Calculated properties

With r2SCAN with HSE06 band edges, we obtain for Zn on Ba's site in BaZn2Si2O7 (space group Cmcm) a number of unpaired spins in charge state +1 of 1, a number of unpaired spins in charge state 0 of 0.00, a number of unpaired spins in charge state -1 of 1 and a number of unpaired spins in charge state -2 of 0.00.
With r2SCAN with spin–orbit coupling, we obtain for Ni15Co2Ca2 (space group R-3m) a m_orb(Co) for M ∥ c of 0.077 μB and a m_orb(Co) for M ∥ a of 0.082 μB.
With PBEsol+DMFT, we obtain for Ti6MoNb (space group P4/mmm) a largest paramagnetic-state d-shell local moment at long times of 0.277 μB, a maximum equal-time d-shell moment of 1.776 μB and a m*/m_band of 1.236.
With r2SCAN shifted to the HSE06 gap, we obtain for UAg2Na2S4 (space group C2/m) a calculated E_onset − E_g of 0.37 eV, a direct absorption edge (α = 10 μm⁻¹) of 3.20 eV, a linear absorption coefficient (direct transitions, 589 nm) of 0.00 per μm and an ideal solar cell efficiency η (thickness L = 0.5 μm, direct absorption) of 9.1 %.